crystal & space group & case & method & phonon frequency below which 50% of the heat is carried [cm-1] & phonon frequency below which 90% of the heat is carried [cm-1] \\
\hline
Cu2FeSn3S8 & R-3m, rhombohedral & at a temperature of 300 K & r²SCAN & 39 & 107 \\